DFT results

LiIn(CO3)2 (R-3) was studied in DFT (r2SCAN), where its unit cell volume (hexagonal axes) equals 297.9 Å³ and its number of atoms in the cell equals 30.
trigonal Pt₉CdIn₂ (P3̄m1) was studied in DFT (r2SCAN), where its unit cell volume equals 193.6 Å³ and its number of atoms in the cell equals 12.